Computed values

Formula & Symmetry & Method & Remark & Result \\
\hline
Bi$_{2}$SrF$_{8}$ & No. 12 & r2SCAN & has imaginary modes & minimum phonon frequency (negative if imaginary) -64 cm-1; highest phonon frequency ω$_{max}$ 467 cm-1; highest zone-centre LO frequency 444 cm-1 \\
Ti$_{3}$P$_{2}$S$_{8}$ & No. 164 & r2SCAN+rVV10 & has imaginary modes & minimum phonon frequency (negative if imaginary) -27 cm-1; highest phonon frequency ω$_{max}$ 460 cm-1 \\
Ag2Zr(SeO3)2F2 & Cmce & r2SCAN & has imaginary modes & minimum phonon frequency (negative if imaginary) -16 cm-1; highest phonon frequency ω$_{max}$ 843 cm-1; highest zone-centre LO frequency 839 cm-1 \\
SrTiAs2O8 & C2/m & r2SCAN & has imaginary modes & minimum phonon frequency (negative if imaginary) -62 cm-1; highest phonon frequency ω$_{max}$ 972 cm-1; highest zone-centre LO frequency 959 cm-1 \\
Rb$_{6}$SbO$_{5}$Cl & No. 216 & r2SCAN+rVV10 & has imaginary modes & minimum phonon frequency (negative if imaginary) -44 cm-1; highest phonon frequency ω$_{max}$ 735 cm-1; highest zone-centre LO frequency 734 cm-1 \\
MoO3 & Pc & r2SCAN+rVV10 & has imaginary modes & minimum phonon frequency (negative if imaginary) -20 cm-1; highest phonon frequency ω$_{max}$ 1023 cm-1 \\
Tl$_{2}$CsSb$_{2}$Cl$_{9}$ & No. 164 & r2SCAN+rVV10 & has imaginary modes & minimum phonon frequency (negative if imaginary) -43 cm-1; highest phonon frequency ω$_{max}$ 305 cm-1 \\
MoTiBa$_{3}$O$_{8}$ & No. 160 & r2SCAN & has imaginary modes & minimum phonon frequency (negative if imaginary) -90 cm-1; highest phonon frequency ω$_{max}$ 941 cm-1; highest zone-centre LO frequency 941 cm-1 \\
Ba2TeSe2 & I4/mmm & r2SCAN+rVV10 & has imaginary modes & minimum phonon frequency (negative if imaginary) -8 cm-1; highest phonon frequency ω$_{max}$ 190 cm-1; highest zone-centre LO frequency 190 cm-1 \\
Ba2LaAuO6 & Fm-3m & r2SCAN & has imaginary modes & minimum phonon frequency (negative if imaginary) -74 cm-1; highest phonon frequency ω$_{max}$ 737 cm-1; highest zone-centre LO frequency 705 cm-1 \\
Mo$_{3}$Ag$_{2}$OSe$_{6}$ & No. 189 & r2SCAN & has imaginary modes & minimum phonon frequency (negative if imaginary) -318 cm-1; highest phonon frequency ω$_{max}$ 313 cm-1 \\
RhPdAgF$_{6}$ & No. 102 & r2SCAN & has imaginary modes & minimum phonon frequency (negative if imaginary) -40 cm-1; highest phonon frequency ω$_{max}$ 507 cm-1 \\